Simulation summary

With r²SCAN, we obtain for Ba₆MgAg₅ in #65 a field gradient Vzz (Mg) of 0.31 ×10²¹ V/m², a field gradient's asymmetry (Mg) of 0.96, a quadrupole coupling size (Mg) of 1.51 MHz and a highest NQR line (Mg) of 0.401 MHz. Calculations on MgNiF5 in P21/c (at 600 K) with r2SCAN+U yield a frequency below which heat is carried in 100 nm grains (50%) of 66 cm-1 and a frequency below which heat is carried in 100 nm grains (90%) of 255 cm-1.